[PBEsol+DMFT] SrRhZn, (100) surface slab, approximately 9 Å thick, indexed in the ordered unit cell, with Ru on the outermost Rh sites: Sommerfeld coefficient γ = 9.129 mJ/(mol K²)
[PBEsol+DMFT] Sc4PtNi2Ga (R-3m): Sommerfeld coefficient γ = 13.440 mJ/(mol K²)
[PBEsol+DMFT] RuPt4Au (Amm2): Sommerfeld coefficient γ = 24.024 mJ/(mol K²)
[PBEsol+DMFT] CaRhZn2 (R3m), with the lattice vectors of CaAgZn2: Sommerfeld coefficient γ = 5.052 mJ/(mol K²)